Computed values

ordered PbS0.125Se0.875 (space group Amm2, orthorhombic) by GFN1-xTB (tight binding) -> softest optical mode frequency at q = 0 (negative if unstable) 14.17 cm⁻¹
CoCuAl3 (space group P3m1, trigonal) by GGA-PBEsol -> softest optical mode frequency at q = 0 (negative if unstable) 182.7 cm⁻¹, phonon-limited basal-plane resistivity at room temperature 5.765 uOhm cm, e-ph resistivity at room temperature (I ∥ c) 9.335 uOhm cm, λep 0.134, electron MFP at room temperature 25.24 nm